DFT-r2SCAN gives K2UTe3O12 (space group No. 166) a total magnetic moment per atom of 0.00 Bohr magnetons per atom.
r²SCAN+rVV10 gives K3Cu2Cl6 (space group No. 71) a total magnetic moment per atom of 0.00 Bohr magnetons per atom.
r²SCAN+rVV10 predicts that Cu6ZnGe (space group P-6m2) has a total magnetic moment per atom of 0.00 Bohr magnetons per atom.
DFT-r2SCAN gives Hf2Co2Ir2GaAl (space group No. 115) a total magnetic moment per atom of 0.00 Bohr magnetons per atom.
DFT-r2SCAN predicts that FeGa (space group No. 221) (keeping the AgGa lattice) has a total magnetic moment per atom of 1.51 Bohr magnetons per atom.
DFT-r2SCAN predicts that K2RhS2 (space group No. 71) has a total magnetic moment per atom of 0.00 Bohr magnetons per atom.
r²SCAN+U gives CuNiPdO4 (space group No. 74) a total magnetic moment per atom of 0.00 Bohr magnetons per atom.
r²SCANh gives Sr2CdAs2 (space group No. 36) a total magnetic moment per atom of 0.00 Bohr magnetons per atom.
DFT-r2SCAN gives In3Al2N5 (space group R3m) a total magnetic moment per atom of 0.00 Bohr magnetons per atom.
DFT-r2SCAN predicts that ScFe2In (space group Pmma) has a total magnetic moment per atom of 0.00 Bohr magnetons per atom.
DFT-r2SCAN predicts that HfNi4Pd (space group F-43m) has a total magnetic moment per atom of 0.20 Bohr magnetons per atom.
DFT-r2SCAN gives A15 Nb3Ga a total magnetic moment per atom of 0.00 Bohr magnetons per atom.